First-principles data

[DFT-r2SCAN] ScSe0.5As0.5 (Fm-3m, No. 225), random substitutional alloy: volume = 20.5 Å³/atom
[MS1] ordered Ta2Mo0.5W2.5 (P4/mmm, No. 123): volume = 16.3 Å³/atom